With r²SCAN, we obtain for CuS7SiTb3 (P6_3) (T = 600 K) a κ_lat of 1.2 W/m-K, a lattice thermal conductivity without isotope scattering of 1.2 W/m-K, a lattice thermal conductivity at a crystallite size of 100 nm of 0.96 W/m-K, a phonon thermal diffusivity D_ph of 0.59 mm²/s, a heat capacity at constant volume (C_v) of 1.99 MJ/(m³ K) and a heat-capacity-weighted anharmonic linewidth (% of frequency) of 3.7.
Calculations on the potassium plutonium hafnium sulfide K2PuHfS4 (P2/m) with r²SCAN yield a magnitude of m_s(Pu) with SOC of 4.73 Bohr magnetons.
Calculations on a sulfur-on-oxygen substitution in amorphous silicon-oxygen (33.3 at.% Si and 66.7 at.% O) (mean of the individual site values) with r²SCAN (remark: the same calculation in HSE06 failed its lab check; a learned potential made the glass) yield a (2+/+) thermodynamic transition level above the valence band edge of -0.19 eV, a (+/0) thermodynamic transition level above the valence band edge of 0.58 eV, a (0/−) thermodynamic transition level above the valence band edge of 6.47 eV and a (2+/0) thermodynamic transition level above the valence band edge of 0.20 eV.
Calculations on a carbon-on-nitrogen substitution in aluminum nitride AlN (P4_2/mnm) with r²SCAN with HSE06 band edges (remark: further charges may be stable) yield a zero-phonon transition energy for electron capture by the q = 0 defect of 3.18 eV.
Calculations on HfTe5 (Cmcm) with HSE06 with spin-orbit coupling yield a HSE06+SOC band gap of 0.03 eV and a topologically nontrivial band gap calculated with HSE06 of 0.03 eV.
With r²SCAN with HSE06's shift, we obtain for amorphous Ge32Si29Te39 (remark: a learned potential made the glass) a n (λ = 1550 nm) of 4.158.
With r²SCAN, we obtain for a (001)-oriented surface of Rb-Hg compound RbHg2 (Imma) (Rb-terminated, with 2 Hg beneath) an average surface stress (f_xx + f_yy)/2 (positive in tension) of 0.4 N/m.
With r²SCAN+rVV10, we obtain for InN(0001)A deposited on t-ZrO2(101) an interface separation energy of 2.20 J/m2 and a shortest interatomic distance across the interface of 2.06 angstrom.
With r²SCAN, we obtain for the La-Y-Pd compound LaY2Pd (Cmcm) a plasma frequency of 2.40 eV, a Fermi-surface rms average of v_F of 2.71 ×10⁵ m/s, an electrical resistivity times electron MFP of 25.0 ×10⁻¹⁶ Ω m², a smallest intraband plasma frequency of 2.07 eV, a plasma frequency along the direction where it is highest of 2.64 eV and a best-axis ρλ of 21.8 ×10⁻¹⁶ Ω m².
With r²SCAN, we obtain for La3Mg3AuTl2 (P-62m) a 6s orbital population per Tl atom (occupied states) of 1.4, an E_F-referenced center of mass of the occupied Tl 6s partial DOS of -6.60 eV, a 6p orbital population per Tl atom (occupied states) of 2.7 and an E_F-referenced center of mass of the occupied Tl 6p partial DOS of -1.17 eV.
With r²SCAN, we obtain for the gadolinium copper sulfide GdCuS2 (P2_1/c) an elastic stiffness C11 of 119 GPa, an elastic stiffness C12 of 57.8 GPa, an elastic stiffness C13 of 57.7 GPa, an elastic stiffness C22 of 172 GPa, an elastic stiffness C23 of 54.6 GPa and an elastic stiffness C33 of 135 GPa.
With r²SCAN, we obtain for ZnGaAlSe4 (I-4) a calculated band gap E_g of 2.26 eV.
With r²SCAN, we obtain for BaO12Rh2Se4 (P2/c) a density of states effective mass for electrons of 2.9 m0, a CB effective density of states at 300 K of 1.3e+20 cm^-3, an E_CB2 − E_CB1 of 0.02 eV, a valence-band hole effective mass of 5.7 m0, a hole density-of-states effective mass of 9.5 m0 and an effective DOS N_v (T = 300 K) of 7.3e+20 cm^-3.
Calculations on MnFeTe2 (P-4m2) with r²SCAN+rVV10 yield an energy above hull (E_hull) of 71 meV per atom, a cohesive energy per atom of 3.61 eV/atom, a ρ of 5.68 g cm⁻³ and an energy of formation including the spin-orbit interaction of -0.256 eV/atom.
With r²SCAN, we obtain for a (100)-oriented surface of perovskite GaO3Y (Pnma) (5.5 Å slab) a surface electron affinity of 2.74 eV.
Calculations on the rubidium manganese oxide Rb3MnO3 (P2_1/c) with r²SCAN+U yield a 4p orbital population per Rb atom (occupied states) of 5.9, a normalized first moment of the occupied Rb 4p projected density of states about the VBM of -11.12 eV, a 3d orbital population per Mn atom (occupied states) of 5.0, a normalized first moment of the occupied Mn 3d projected density of states about the VBM of -3.07 eV, a 2p orbital population per O atom (occupied states) of 5.2 and a normalized first moment of the occupied O 2p projected density of states about the VBM of -2.15 eV.
With r²SCAN+rVV10, we obtain for amorphous Al59Si41 oxide (remark: a learned potential made the glass) a k_min(300 K) in the Cahill-Pohl model of 1.2 W/m-K, a Cahill–Pohl κ_min in the high-temperature limit of 1.5 W/m-K, a longitudinal speed of sound of 6.74 km s⁻¹ and a shear wave speed of 3.91 km s⁻¹.
Calculations on V migration by the vacancy mechanism in V5Si (Cmmm) (path: the easiest) with r²SCAN on a learned potential's paths yield a migration energy of 1.04 eV.
With r²SCAN, we obtain for α-CuMoO4 a density of states effective mass for electrons of 7.2 m0, a CB effective density of states at 300 K of 4.8e+20 cm^-3, a splitting between the lowest CB and the next like-spin CB of 0.00 eV, an energy distance to the bottom of the conduction band of opposite spin of 0.17 eV, a valence-band hole effective mass of 18 m0 and a hole density-of-states effective mass of 7.1 m0.
With r²SCAN, we obtain for V2Ru5Si (Pbam) a lightness (L*) of 84, an a* (CIELAB colour) of 0.00, a colour coordinate b* of -1 and a CIELAB chroma of 1.
Calculations on the Zr-Rh-Pd compound ZrRhPd (Cm) with r²SCAN yield an imaginary part of the interband dielectric function at 0.5 eV of 33, an imaginary part of the interband dielectric function at 0.75 eV of 34, an imaginary part of the interband dielectric function at 1 eV of 31, an imaginary part of the interband dielectric function at 1.25 eV of 28, an imaginary part of the interband dielectric function at 1.5 eV of 26 and an imaginary part of the interband dielectric function at 2 eV of 25.
Calculations on Br3ClW (P-1) with r²SCAN+U+rVV10 yield a cell volume per atom of 28.2 A^3/atom.
With PBEsol, we obtain for LiMg6B2 (P-6m2) a shear modulus G of 31 GPa and a Young's modulus of elasticity of 77 GPa.
Calculations on O4PdS (C2/c) with r²SCAN yield an ω_LO,max of 1154 1/cm.